Computed values

At the DFT-PBE level, rhombohedral AgBiS₂ (No. 166) shows a unit cell volume (hexagonal axes) of 270.7 Å³ and a number of atoms in the cell of 12.
According to PET-MAD-S 1.6 (machine-learned potential), tetragonal Hf₂Ti₂MoIr₃ (No. 119) has a unit cell volume of 260.4 Å³ and a number of atoms in the cell of 16.
According to AM05, L10 NiCu has a conventional cell volume of 21.54 Å³ and a number of formula units Z of 1.
According to DFT-HSE06, hexagonal AuInBi (No. 186) has a unit-cell volume of 160.2 Å³ and a number of formula units Z of 2.